DFT results

Q: What does vdW-DF-cx give for KHg2F5 in Immm, #71?
A: The volume of the unit cell (Z = 2) is 248.2 Å³.

Q: What does r2SCAN+rVV10 give for CsCaBi in Pnma?
A: The volume of the unit cell is 490.4 Å³, the number of atoms in the cell is 12 and the volume per atom is 40.87 Å³.

Q: What does PET-MAD-S 1.6 (machine-learned potential) give for Al2Ga4NP3As2 in Pm, #6?
A: The volume of the unit cell (12 atoms) is 232.3 Å³.

Q: What does r2SCAN+U give for Na4Fe5Ge4Si3O24 in P1?
A: The volume of the unit cell (40 atoms) is 457.6 Å³ and the volume per atom is 11.44 Å³.